Calculated properties

* La3InB (Pm-3m): DFT-r2SCAN hull distance 196 meV per atom, crystal binding energy relative to isolated atoms 4.35 eV per atom, DOS at EF 1.05 per eV per atom, γ_band 12.30 mJ/(mol K²), density ρ 5.89 g/cm3
* YSc2InN (P4/mmm): DFT-r2SCAN hull distance 32 meV per atom, crystal binding energy relative to isolated atoms 5.08 eV per atom, DOS at EF 0.47 per eV per atom, γ_band 5.60 mJ/(mol K²), density ρ 5.31 g/cm3
* AuNpN (P4/nmm): DFT-r2SCAN hull distance 0.0 meV per atom, crystal binding energy relative to isolated atoms 5.33 eV per atom, DOS at EF 0.43 per eV per atom, γ_band 3.03 mJ/(mol K²), density ρ 13.66 g/cm3, spin-orbit-corrected formation energy per atom -1.141 eV per atom
* Ba6RhPt2Au (R3): DFT-r2SCAN hull distance 53 meV per atom, crystal binding energy relative to isolated atoms 3.83 eV per atom, DOS at EF 0.56 per eV per atom, γ_band 13.3 mJ/(mol K²), density ρ 6.38 g/cm3, spin-orbit-corrected formation energy per atom -0.545 eV per atom